Calculated properties

Compound, Space group, Case, Functional, Remark, Result
LaMg2Pt4Sc2Y, C222, -, DFT (PBEsol), -, computed E_gap 0.00 eV
SSc2Se2, C2/m, -, DFT (r2SCAN), -, rms displacement of Sc along the a axis at 298 K 0.090 angstrom; rms vibrational amplitude of Sc in the b direction at 298 K 0.089 angstrom; root-mean-square displacement of scandium along the c axis at 298 K 0.095 angstrom; rms displacement of Se along the a axis at 298 K 0.089 angstrom; rms vibrational amplitude of Se in the b direction at 298 K 0.085 angstrom; root-mean-square displacement of selenium along the c axis at 298 K 0.089 angstrom
MgTi2O4, P21, -, hybrid DFT (HSE06), -, computed E_g (direct) 2.24 eV
LiNbO3-type NiO3Pb, -, -, r2SCAN+U, -, separation of the two highest valence bands in the VBM spin channel 0.20 eV
In3AlN3Sb, P3m1, on the lattice of In3AlN3As, hybrid DFT (HSE06), without LO-TO splitting, highest optical phonon frequency at Γ 753 cm-1
Ca2IN, P6_3/mmc, 600 K, DFT (r2SCAN), -, phonon frequency below which 50% of the heat is carried 65 cm-1; phonon frequency below which 90% of the heat is carried 203 cm-1
CuPdSb2, P-3m1, -, DFT (r2SCAN), -, bulk modulus K 98 GPa
As3Cd2PPbSn, P1, -, BEEF-vdW, -, G_VRH 20.00 GPa; polycrystalline Young's modulus (Hill) 51.96 GPa; highest zone-center phonon frequency of the computed cell 286.8 cm-1; mixing energy relative to Cd2Sn2PAs3 and Cd2Pb2PAs3 in the C2 structure 0.061 meV per atom; ν (Hill average) 0.299; polycrystalline longitudinal sound velocity 3.542 km/s
Zn0.5625Cd0.4375Se/ZnSe on GaAs(001), -, -, HSE06 + SOC, -, conduction band offset E_c(ZnSe) − E_c(Zn0.5625Cd0.4375Se) 0.454 eV; valence band offset E_v(Zn0.5625Cd0.4375Se) − E_v(ZnSe) 0.102 eV; computed E_g(Zn0.5625Cd0.4375Se) 1.763 eV; computed E_g(ZnSe) 2.318 eV
AgInSSe, Cc, "(010) surface plane, terminated by Ag over InSeS", r2SCAN+rVV10, -, surface energy 0.51 J m-2
Ba2Hg(BO3)2, C2/m, -, r2SCAN shifted to the HSE06 gap, -, long-wavelength refractive index 1.86; optical permittivity ε_opt 3.46; refractive index n (λ = 589 nm) 1.90; long-wavelength Δn 0.060; birefringence (λ = 589 nm) 0.075; Abbe number V_d 34
HfIrMgZn, F-43m, -, MS2, -, density of states within about 0.2 eV of the Fermi energy 0.541 states/eV per atom; average band velocity magnitude at E_F 4.925 10⁵ m/s
InS, R3m, -, r2SCAN + SOC, -, intrinsic Seebeck coefficient at 900 K with DOS scattering -671 uV/K
BrCaMgP, R-3m, -, r2SCAN + SOC, -, VB spin splitting 0.00 meV; VB spin-splitting coefficient α 0.00 eV Å; spin splitting of the conduction band 0.00 meV; spin-splitting coefficient α_CB 0.00 eV Å
Cu2TaTi3, P4/mmm, -, PET-OMat-S (machine-learned potential), -, atomic volume 15.6 Å^3/atom
alpha-PbO, P4/nmm, at 600 K, r2SCAN+rVV10, -, median heat-carrier speed in the least thermally conductive direction 0.95 km/s; median relaxation time τ of the heat carriers in the most thermally resistive direction 15 ps
wurtzite GaN, -, nearest-neighbor Va_Ga–B_Ga pair, DFT (r2SCAN), B_Ga–v_Ga(+2) can rearrange into a lower defect; the host may rearrange around B_Ga–v_Ga(+2); B_Ga–v_Ga can rearrange into a lower defect, (2+/+) thermodynamic transition level above the valence band edge -0.47 eV
AuPtTi6, Pm-3, -, DFT (r2SCAN), -, bulk modulus K 153 GPa
Cl8H2Pu, P-1, -, r2SCAN+rVV10, -, electron effective mass m_n* (density of states) 8.0 m0; N_C (300 K) 5.6e+20 cm⁻³; energy distance to the next-lowest conduction band with the same spin orientation 0.00 eV; E_CBM(opposite spin) − E_CBM 0.95 eV; effective hole mass 4.8 m0; hole density-of-states effective mass 3.1 m0
F6HgPt, R-3, cell parameters taken from NiHgF6, AM05, -, computed E_g (direct) 1.865 eV
CuLa2, Cmcm, -, DFT (r2SCAN), -, DOS at the Fermi level 1.19 per eV per atom
AlLa3, Pm-3m, -, DFT-LDA, doubtful, average band velocity magnitude at E_F 3.323 10⁵ m/s
F7O5V4, P1, -, r2SCAN+U, -, separation of the two highest valence bands in the VBM spin channel 0.02 eV
Al3Bi4Ga2P, R3m, -, DFT (PBEsol), without LO-TO splitting, highest optical phonon frequency at Γ 398 cm-1